Simulation summary

Compound; Symmetry; Theory; Remark; Result
GaSb; -; LDA; -; unit cell volume (Z = 4) 221.2 Å³
Hf4NbMoC6; Amm2; PBEsol; -; unit cell volume (24 atoms) 277.8 Å³
Fe2O3; R-3c, #167; PET-OMat-S (machine-learned potential); -; "unit cell volume (hexagonal axes, Z = 6) 318.7 Å³; volume per atom 10.62 Å³"
Pb3Zn2CdS3Se3; Cm, #8; PBEsol; -; "unit cell volume 656.2 Å³; number of formula units Z 2"
LaCo2Ga3; Cmcm, #63; r2SCAN; -; "unit cell volume 403.9 Å³; number of atoms in the cell 24; volume per atom 16.83 Å³"
TlMnO2(OH)·H2O; C2, #5; r2SCAN+U+rVV10; -; unit cell volume (Z = 4) 412.2 Å³
NaCdF3; R3c, #161; r2SCAN; -; "unit cell volume (hexagonal axes, Z = 6) 426.0 Å³; volume per atom 14.20 Å³"
Ag5S3; P-43m, #215; r2SCAN+rVV10; -; "unit cell volume 153.4 Å³; number of formula units Z 1"
CsRbLi2I4; Imm2, #44; r2SCAN; -; "unit cell volume 666.6 Å³; number of formula units Z 2"
PtTeSe; P3m1, #156; LDA; doubtful: it relaxed to a cell whose proportions differ from the given one's by over 8%; unit cell volume (Z = 1) 64.07 Å³
Y2ZnGe; Pmc21, #26; r2SCAN; -; "unit cell volume 186.0 Å³; number of formula units Z 2"
TiV5Cr2; I4/mmm; r2SCAN; doubtful: a missing or small moment may come from starting with too little spin, or none; "unit cell volume 209.4 Å³; number of atoms in the cell 16; volume per atom 13.09 Å³"
C6H21Cl3N2; P21; r2SCAN+rVV10; -; "unit cell volume 598.4 Å³; number of atoms in the cell 64"
CaMg4Yb; P-6m2, #187; PET-OMat-S (machine-learned potential); -; "unit cell volume 319.8 Å³; number of atoms in the cell 12"
LiRhGa2; Fm-3m; r2SCAN; -; unit cell volume (Z = 4) 216.8 Å³
SrTiIr; P4/nmm, #129; PET-OMAD-S (machine-learned potential); -; "unit cell volume 143.6 Å³; number of atoms in the cell 6"
CdI2-type MgI2; -; MACE-MPA-0+D3(BJ) (machine-learned potential); -; unit cell volume (3 atoms) 102.0 Å³
Ba4SbTe2I; I4/mmm, #139; PBEsol; -; "unit cell volume 677.2 Å³; number of formula units Z 2"
Mn7Pd; Im-3m, #229; PBEsol; -; unit cell volume (Z = 2) 188.1 Å³
Pd2Fe3; R-3m; PBE; -; "unit cell volume (hexagonal axes) 204.7 Å³; number of formula units Z 3; volume per atom 13.65 Å³"
SbAsSe3; Pnma, #62; r2SCAN+D4; -; unit cell volume (20 atoms) 536.4 Å³
Ba2Ag2CoO2Se2; I4/mmm, #139; r2SCAN; doubtful: it relaxed to a cell whose proportions differ from the given one's by over 8%; unit cell volume (18 atoms) 359.0 Å³
HfIr; P4/mmm; r2SCAN; -; "unit cell volume 34.37 Å³; number of formula units Z 1; volume per atom 17.18 Å³"
skutterudite IrSb3; -; SCAN; -; "unit cell volume 792.8 Å³; number of atoms in the cell 32; volume per atom 24.78 Å³"
Sb2GaAlN4; P3m1, #156; PBEsol; -; "unit cell volume 228.8 Å³; number of formula units Z 2"
FeNiPt; Cm; r2SCAN; -; unit cell volume (Z = 4) 154.1 Å³
Ti2NiAl3; Cmmm, #65; PBEsol; -; "unit cell volume (12 atoms) 173.5 Å³; volume per atom 14.46 Å³"
ordered Si0.5Ge0.5; P3m1, #156; GFN1-xTB (tight binding); -; unit cell volume (6 atoms) 138.3 Å³
Sn4C3Ge; R3m; rVV10; -; unit cell volume (hexagonal axes, 24 atoms) 474.5 Å³
CaF2; Pmc21; PBEsol; -; "unit cell volume 84.42 Å³; number of formula units Z 2"
Pt2ZnGa2; P-3m1, #164; r2SCAN; -; "unit cell volume 80.76 Å³; number of atoms in the cell 5"
PrP; Fm-3m, #225; r2SCAN+rVV10; -; "unit cell volume 209.9 Å³; number of atoms in the cell 8"